Computed values

LiTiP2O7 [P21] by r²SCAN+U -> C11 141 GPa, C12 47.2 GPa, C13 46.9 GPa, C22 118 GPa, C23 58.5 GPa, C33 123 GPa
In5IrYb [P4/mmm, no. 123] by r²SCAN -> C11 139 GPa, C12 36.0 GPa, C13 52.5 GPa, C33 112 GPa, C44 41.3 GPa, C66 31.8 GPa
Sn3Ir2Sc3 [P-62m, no. 189] by r²SCAN -> C11 196 GPa, C12 88.7 GPa, C13 72.5 GPa, C33 158 GPa, C44 72.7 GPa
MnZnSeS [R3m, no. 160] by r²SCAN -> C11 101 GPa, C12 47.1 GPa, C13 41.3 GPa, C33 106 GPa, C44 19.3 GPa, C14 -8.1 GPa
AlCu3Ti [Cmcm, no. 63] by r²SCAN -> C11 279 GPa, C12 135 GPa, C13 46.2 GPa, C22 185 GPa, C23 129 GPa, C33 278 GPa
Ni6Lu3Si2 [Im-3m, no. 229] by r²SCAN -> C11 224 GPa, C12 97.4 GPa, C44 99.6 GPa
ScYSrTe4 [P2/m, no. 10] by r²SCAN+rVV10 -> C46 7.8 GPa
Al2Ga9Mg3 [Immm, no. 71] by r²SCAN -> C11 106 GPa, C12 45.9 GPa, C13 40.1 GPa, C22 85.2 GPa, C23 51.3 GPa, C33 90.5 GPa